| Formula | Symmetry | Functional | Result |
|---|---|---|---|
| tetragonal ordered Cd₀.₅Hg₀.₅S | I4̄2d | PBEsol | lowest optical phonon at the zone centre (negative if imaginary) 30.71 cm⁻¹; mean linear thermal expansion coefficient at 300 K 2.484 10⁻⁶/K; mean Grüneisen parameter at 300 K 0.294; heat capacity at constant pressure at 300 K 46.64 J/(mol K); entropy at 298.15 K 80.32 J/(mol K) |
| Cu15ZnAl4 | P4/mmm | r2SCAN | energy above hull 8 meV/atom; cohesive energy 3.88 eV/atom; states at Fermi level 0.28 per eV per atom; unenhanced Sommerfeld coefficient 13.4 mJ/(mol K²); density 7.77 g/cm³ |
| orthorhombic Ag₂Zn₅Al | Pbam | r2SCAN | energy above hull 63 meV/atom; cohesive energy 2.06 eV/atom; states at Fermi level 0.28 per eV per atom; unenhanced Sommerfeld coefficient 5.28 mJ/(mol K²); density 7.81 g/cm³ |
| hexagonal Zr₃PbC₂ | P6₃/mmc | r2SCAN | energy above hull 0.0 meV/atom; cohesive energy 6.75 eV/atom; states at Fermi level 0.28 per eV per atom; unenhanced Sommerfeld coefficient 3.90 mJ/(mol K²); density 8.33 g/cm³; formation energy with spin-orbit coupling -0.901 eV/atom |